First-principles data

Task: estimate the derived from a search for surface states (r2SCAN+rVV10) result for stannite CuZn2GaSe4 (space group I-42m) (remark: may differ on a face or cut of like energy).
Answer: share of the crystal's semilocal gap that the face keeps 100 %